{"formula": "Sn2TeSe3", "sg": "Pmn21", "xc": "r2SCAN+rVV10", "vertical distance between the top and bottom atoms of a layer [Å]": 3.38, "monolayer strain on release from the crystal [%]": -0.4, "interlayer d-spacing of the bulk [Å]": 6.33, "minimum interlayer atom–atom distance [Å]": 3.72}
{"formula": "Ba3Ir", "sg": "Cmmm, no. 65", "xc": "r2SCAN+rVV10", "vertical distance between the top and bottom atoms of a layer [Å]": 4.05, "interlayer d-spacing of the bulk [Å]": 7.02, "minimum interlayer atom–atom distance [Å]": 4.31}
{"formula": "Pu3BrCl7", "sg": "P3m1", "xc": "r2SCAN+rVV10", "vertical distance between the top and bottom atoms of a layer [Å]": 3.19, "interlayer d-spacing of the bulk [Å]": 5.89, "minimum interlayer atom–atom distance [Å]": 3.66}
{"formula": "TaTe2", "sg": "P-3m1, no. 164", "xc": "r2SCAN+rVV10", "vertical distance between the top and bottom atoms of a layer [Å]": 3.59, "monolayer strain on release from the crystal [%]": 0.0, "interlayer d-spacing of the bulk [Å]": 6.91, "minimum interlayer atom–atom distance [Å]": 3.95}
{"formula": "PdP2S6", "sg": "C2, no. 5", "xc": "r2SCAN+rVV10", "vertical distance between the top and bottom atoms of a layer [Å]": 3.17, "monolayer strain on release from the crystal [%]": 0.0, "interlayer d-spacing of the bulk [Å]": 6.45, "minimum interlayer atom–atom distance [Å]": 3.77}
{"formula": "C3HF6KO4S2", "sg": "C2/c, no. 15", "xc": "r2SCAN+rVV10", "vertical distance between the top and bottom atoms of a layer [Å]": 9.32, "interlayer d-spacing of the bulk [Å]": 10.87, "minimum interlayer atom–atom distance [Å]": 2.65}
{"formula": "GeSb3", "sg": "R-3m", "xc": "r2SCAN+rVV10", "vertical distance between the top and bottom atoms of a layer [Å]": 1.69, "monolayer strain on release from the crystal [%]": -1.6, "interlayer d-spacing of the bulk [Å]": 3.84, "minimum interlayer atom–atom distance [Å]": 3.33}